Simulation summary

Within hybrid DFT (HSE06), CuIn4AlSe8 (P-42m, No. 111) is found to have a calculated E_g of 1.3 eV.